DFT results

## tetragonal CrWNb2C2 in P4mm
PET-OMat-S (machine-learned potential) results
unit cell volume (Z = 1): 74.95 Å³
volume per atom: 12.49 Å³

## rhombohedral Tl2Pd3Se2 in R-3m
r2SCAN results
cell volume (hexagonal axes): 446.7 Å³
number of atoms in the cell: 21
volume per atom: 21.27 Å³

## Cs2TbHoS4 in P-3m1
r2SCAN+rVV10 results
conventional cell volume: 227.6 Å³
number of formula units Z: 1

## tetragonal Ca3BN3 in P4/mmm
r2SCAN results
cell volume V: 102.1 Å³
number of formula units Z: 1
volume per atom: 14.58 Å³

## Fr4ZnAs2 in R-3m
PBEsol results
cell volume V (hexagonal axes): 952.6 Å³
number of atoms in the cell: 21

## tetragonal CdCl2 in P42/nmc
PBE+D3(BJ) results
cell volume (Z = 2): 150.8 Å³

## tetragonal MnCaB4 in P4/mmm
r2SCAN results
conventional cell volume (Z = 1): 64.56 Å³

## tetragonal SnHfSr2O6 in P4/mmm
PBEsol results
cell volume V (10 atoms): 136.4 Å³

## rhombohedral Hf4ZrN5 in R-3m
BLYP results
unit cell volume (hexagonal axes): 366.4 Å³
number of formula units Z: 3

## Cs2SnGeBr6 in P4/mmm
PBE+D3 results
unit cell volume: 372.7 Å³
number of formula units Z: 1
volume per atom: 37.27 Å³

## alpha-Ti in P63/mmc
MACE-MPA-0 (machine-learned potential) results
unit cell volume (2 atoms): 34.55 Å³
volume per atom: 17.28 Å³

## monoclinic Cu3CsS2 in C2/m
BEEF-vdW results
unit cell volume (Z = 4): 499.1 Å³